DFT results

Crystal	Symmetry	Case	Theory	Remark	Result
Pd2RuO6	P42/mnm	-	r2SCAN	-	saturation magnetisation μ_0M_s 0.24 T; DOS spin polarization at EF 70 %
Ge4SeTe3	Pm	-1.6% uniaxial strain along [100]	evGW0@r2SCAN	-	computed energy band gap 0.3 eV
In2GeTe(1 0 2)	I-42d, No. 122	-	r2SCAN	-	surface energy 0.5 J/m2
Ag3SI	R3	-	r2SCAN	-	low-frequency dielectric constant 14
Au3In4 intermetallic	C2/m, No. 12	-	r2SCAN	-	real part of the relative permittivity at 633 nm -11; Im(ε) at 633 nm 25
LiS8	P-1	at 1.5 GPa	HSE06+D3(BJ)	-	softest optical mode frequency at q = 0 (negative if unstable) 36.10 cm-1
Hg4S2SeTe	P3m1, No. 156	-	Stillinger-Weber (force field)	without LO-TO splitting	ω_max(Γ) 336 cm-1
RbAg3Se2 (rubidium silver selenide)	C2/m, No. 12	-	r2SCAN	-	electron effective mass along the b axis 0.17 m0; electron effective mass along c 0.17 m0; conduction-band effective mass along the bc-plane normal 0.20 m0